Calculations on AlGa3C2O2 [Fmm2] with AM05 yield a unit cell volume (32 atoms) of 381.0 Å³.